Computed values

orthorhombic Au1 Nb1 Zn2 (space group Cmmm, orthorhombic)
functional: MACE-MPA-0 (machine-learned potential)
remark: doubtful: it relaxed to a cell whose proportions differ from the given one's by over 8%
cell volume per atom: 16.1 Å³ per atom

monoclinic As4 Ca8 Cd3 Mg1 Te6 (space group Pm, monoclinic), neutral vacancy on the As sublattice
functional: r2SCAN+rVV10
vacancy-induced change in total magnetic moment: 0.00 μB

monoclinic As2 Gd6 P3 Te1 (space group C2/m, monoclinic)
functional: DFT-r2SCAN
theoretical E_gap: 0.00 eV

tetragonal Fe1 Pt6 Rh2 (space group P42/mnm, tetragonal)
functional: DFT-r2SCAN
site-projected magnetic moment of Fe: 3.51 μB
site-projected magnetic moment of Rh: 0.57 μB

hexagonal B4 Ca1 Sc1 (space group P6/mmm, hexagonal)
functional: DFT-r2SCAN
per-atom electron population of the occupied Sc(3d) states: 1.8
occupied Sc 3d band center relative to the Fermi level: -2.79 eV
per-atom electron population of the occupied B(2p) states: 2.7
occupied B 2p band center relative to the Fermi level: -3.15 eV

Nb2MoIr (space group P4/mmm)
functional: DFT-r2SCAN
heat of formation: -0.34 eV per atom

cubic Co1 Ir1 Mn1 Si1 (space group F-43m, cubic)
functional: DFT-r2SCAN
theoretical energy gap for the semiconducting spin direction: 1.48 eV

tetragonal CsAuI3 perovskite
functional: r2SCAN+SOC
remark: The undoped crystal's own electrons and holes change the coefficient by 10 μV/K or more up to 10¹⁹ per cm³ at 600 K and up to 10¹⁹ at 900 K, and the second set's often at heavier doping and lower temperature too. Those values, of which some even have their sign reversed, hang on the gap, and on giving electrons and holes the same relaxation time. r2SCAN usually makes a gap too narrow. HSE06 gives these bands a gap of 0.73 eV
undoped thermopower S at 300 K with relaxation time inversely proportional to the DOS: -13 μV K⁻¹
undoped thermopower S at 600 K with relaxation time inversely proportional to the DOS: -108 μV K⁻¹
undoped thermopower S at 900 K with relaxation time inversely proportional to the DOS: -124 μV K⁻¹

tetragonal Pt1 Sn4 Sr2 Zn3 (space group P-4m2, tetragonal)
functional: DFT-r2SCAN
electronic DOS at the Fermi energy: 0.34 per eV per atom

tetragonal Ga2 Mg1 N4 Si1 (space group I-42m, tetragonal), vacancy on the N sublattice
functional: r2SCAN with HSE06 band edges
FWHM at 300 K of the luminescence from hole capture by a centre of charge 0: 0.54 eV

CaBePH (space group P3m1)
functional: HSEsol
theoretical smallest direct gap: 2.888 eV
directionally averaged hole effective mass (harmonic mean): 0.390 m_0

DyZn12 (space group I4/mmm)
functional: DFT-r2SCAN
unscreened intraband plasma energy: 5.91 eV
smallest principal Drude plasma energy ħω_p: 5.13 eV
energy of the lowest-lying plasmon: 12.38 eV
solar absorptance of an opaque sample: 32 %
luminous transmittance of a 10 nm thick film: 10 %
spectral width of the hyperbolic regime: 0.00 eV

kyanite (Al2SiO5), free carriers (electrons)
functional: r2SCAN+SOC
thermopower at 300 K for a doping level of 1e+18 cm⁻³: -381 μV K⁻¹
thermopower at 300 K for a doping level of 1e+19 cm⁻³: -193 μV K⁻¹
thermopower at 300 K for a doping level of 1e+20 cm⁻³: -58 μV K⁻¹

tetragonal As1 P1 U1 (space group P4/nmm, tetragonal)
functional: PBEsol+SOC
theoretical E_gap: 0.00 eV

orthorhombic Ag1 Au4 In1 (space group Cmmm, orthorhombic)
functional: DFT-HSE06
theoretical E_gap: 0.00 eV

triclinic C11H9FN2O5 (space group P-1, triclinic)
functional: r2SCAN+rVV10
heat of formation: -0.50 eV per atom

HgSb2O6 (space group P-31m), (0001) surface
functional: HSE06, as a correction to r2SCAN+rVV10
surface HSE06 ionisation potential (IP): 8.18 eV
surface hybrid-functional (HSE06) electron affinity at the most stable facet: 6.01 eV

β-BaCu4S3, small electron polaron
functional: DFT-r2SCAN
remark: The perfect crystal gains by a distortion that a defect or a carrier set off in another calculation, so it is probably unstable at 0 K, and these numbers are for the undistorted form; no self-trapped carrier was found
self-trapping energy: 0.00 eV

orthorhombic K1 Pt1 Rb1 Se2 (space group Imm2, orthorhombic)
functional: r2SCAN+rVV10
energy offset between the first and second valence bands: 0.63 eV

tetragonal tritin tetraoxide (space group P42/mbc, tetragonal), vacancy on the O sublattice, Wyckoff position 8g (0.33, 0.83, 0.25)
functional: r2SCAN with HSE06 band edges
remark: further charges may be stable
(-/2-) level relative to the valence band maximum: 2.27 eV
(-/2-) level's depth below the conduction band minimum: 0.09 eV

rhombohedral potassium hexafluoroarsenate(V) (space group R-3m, rhombohedral), Ba on the K site, under the most favorable growth conditions for the defect
functional: r2SCAN with HSE06 band edges
defect formation energy at mid-gap: -0.86 eV

orthorhombic samarium dioxymonocarbonate (space group Cmcm, orthorhombic)
functional: DFT-HSE06
remark: 4f levels left out
theoretical smallest direct gap: 5.71 eV

Pbam Pb3O4(100) on F-43m ZnTe(110)
functional: r2SCAN+rVV10
work of separation (WoS): 0.454 J/m2
shortest nearest-neighbor distance across the interface: 1.92 Å
interface dipole Δ: 0.134 eV

Rb3AuO(110) (Pm-3m) on a GaP(110) (F-43m) substrate
functional: r2SCAN+rVV10
work of separation (WoS): 0.41 J/m2
shortest nearest-neighbor distance across the interface: 3.52 Å